Calculated properties

[r2SCAN meta-GGA] rhombohedral potassium thioantimonite (K3SbS3) [No. 160]: larger of the average electron and hole effective masses = 4.90 m₀, mean effective mass ratio max(me*, mh*)/min(me*, mh*) = 4.52
[r2SCAN meta-GGA] BaHfSeS2 [Pnma]: larger of the average electron and hole effective masses = 1.14 m₀
[r2SCAN+rVV10] Na2ThSb2 [P-3m1]: larger of the average electron and hole effective masses = 0.74 m₀
[r2SCAN meta-GGA] triclinic ordered Sr0.5Ca0.5TeO3 [No. 2]: larger of the average electron and hole effective masses = 4.75 m₀, mean effective mass ratio max(me*, mh*)/min(me*, mh*) = 3.21
[r2SCAN meta-GGA] monoclinic Tl4OBr2 [No. 11]: larger of the average electron and hole effective masses = 0.62 m₀
[r2SCAN meta-GGA] monoclinic SbAsO4 [No. 11]: larger of the average electron and hole effective masses = 0.99 m₀, mean effective mass ratio max(me*, mh*)/min(me*, mh*) = 1.06